DFT results

Within r²SCAN+rVV10 with HSE06 band edges, Nb₂O₅ (111) with a Pt (001) overlayer is found to have an n-SBH of 1.04 eV.
Within DFT-r2SCAN, Pd₈Au₃ in C2/m is found to have a DOS at EF with SOC of 1.25 per eV per atom.
Within DFT-HSE06, a Zr-on-Si substitution paired with a Hf-on-Si substitution in alpha-quartz SiO₂ is found to have a binding energy of the complex for Fermi energy at the valence band edge (energy released on pairing) of 0.41 eV, a binding energy of the complex for Fermi energy at mid-gap (energy released on pairing) of -0.26 eV, a binding energy of the complex for Fermi energy at the conduction band edge (energy released on pairing) of 0.24 eV and a binding energy of the complex for neutral pair from neutral constituents (energy released on pairing) of -0.26 eV.
A neutral Al vacancy in GaAlN2 in P4/nmm (32-atom cell) was studied in DFT-r2SCAN, where its cell spin magnetic moment equals 2.978 Bohr magnetons and its maximum local spin moment equals 0.485 Bohr magnetons.
Within DFT-r2SCAN, Tb₃ReO₇ in Amm2 (remark: 4f levels left out; 4f moments left out) is found to have a band gap pressure coefficient of -0.8 meV/GPa, a theoretical volume deformation potential of the band gap aV of 0.11 eV, a theoretical direct-gap volume deformation potential aV of 0.33 eV, a logarithmic volume derivative of the magnetic moment of 0.23 and a bulk modulus under hydrostatic loading of 135 GPa.
Within DFT-r2SCAN, Zr₂PdSi₂ in Immm is found to have a DOS near EF (about ±0.2 eV) of 0.570 states/eV per atom and a relative total energy (C2/m phase taken as zero) of 12.79 meV per atom.
Sc₆MgAl₃ in P2₁/m was studied in DFT-r2SCAN, where its formation energy equals -0.29 eV per atom.
C₄H₂N₂O₂STl₂ in P2₁/c was studied in r²SCAN+rVV10, where its main component Vzz of the EFG tensor at S equals 19.2 ×10²¹ V/m², its S quadrupolar asymmetry parameter ηQ equals 0.30, its magnitude of the S quadrupole coupling constant equals 32.2 MHz and its S NQR frequency ν_NQR (highest line) equals 16.3 MHz.
Within DFT-r2SCAN, Zr₃PtC in Cmcm is found to have a main component Vzz of the EFG tensor at C of 0.39 ×10²¹ V/m² and a C quadrupolar asymmetry parameter ηQ of 0.66.
Ba6Te3SeBr2 in C2/m was studied in r²SCAN+rVV10, where its n(Ba 5p) per atom summed over filled states equals 6.0, its barycentre of the filled part of the Ba 5p band referenced to the Fermi energy equals -14.99 eV, its n(Te 5s) per atom summed over filled states equals 1.8, its barycentre of the filled part of the Te 5s band referenced to the Fermi energy equals -11.76 eV, its n(Te 5p) per atom summed over filled states equals 5.4 and its barycentre of the filled part of the Te 5p band referenced to the Fermi energy equals -3.51 eV.
The (11-20) facet of Zr₆MnGe₂ in P-62m (terminated by 2 Zr over MnGe₂ and, on the other side, terminated by Zr over 2 Zr) was studied in DFT-r2SCAN, where its γ_avg equals 1.73 J m-2 and its mean tensile surface stress averaged over in-plane directions equals 1.9 N/m.
Bi₂SeS₂ in Immm was studied in r²SCAN and r²SCAN+rVV10 (remark: has imaginary modes), where its high-frequency relative permittivity equals 14.7, its real part of the refractive index equals 3.83, its optical birefringence equals 0.538, its below-gap reflectance equals 0.344, its electronic polarizability αe equals 28.8 Å³ per formula unit and its highest polar longitudinal optical phonon frequency equals 263 cm⁻¹.